DFT results

Formula & Space group & Functional & Result \\
\hline
Ag2TaSbO6 & R-3 & GGA-PBEsol & conventional cell volume (hexagonal axes) 355.5 Å³; number of formula units Z 3; volume per atom 11.85 Å³ \\
ordered Sn0.5Ge0.5Se2 & P-3m1 & rev-vdW-DF2 & conventional cell volume (6 atoms) 146.6 Å³; volume per atom 24.43 Å³ \\
Cu3S2 & P-421m & r²SCAN & conventional cell volume (Z = 2) 153.0 Å³ \\
Lu2Co3NiSi4 & I212121 & r²SCAN & conventional cell volume (40 atoms) 558.6 Å³; volume per atom 13.97 Å³ \\
Ra2MgMoO6 & R-3m & r2SCAN+rVV10 & conventional cell volume (hexagonal axes) 862.2 Å³; number of formula units Z 6 \\
WGeSi & P4/nmm & GGA-PBEsol & conventional cell volume 85.05 Å³; number of atoms in the cell 6 \\
PaFe2P2 & I4/mmm & r²SCAN & conventional cell volume (10 atoms) 136.5 Å³; volume per atom 13.65 Å³ \\
Al3GaSb3P & R3m & GGA-PBEsol & conventional cell volume (hexagonal axes) 638.6 Å³; number of formula units Z 3 \\
Ti2CoPd & P4/mmm & MACE-MPA-0 (machine-learned potential) & conventional cell volume (4 atoms) 57.45 Å³ \\
ordered Sn1.5Ge0.5C & Cm & r²SCAN & conventional cell volume 473.9 Å³; number of atoms in the cell 24 \\
beta-As2Te3 & - & r2SCAN+D4 & conventional cell volume (hexagonal axes) 428.0 Å³; number of formula units Z 3 \\
ScNiCuAl & P-3m1 & SevenNet-0 (machine-learned potential) & conventional cell volume 119.8 Å³; number of atoms in the cell 8 \\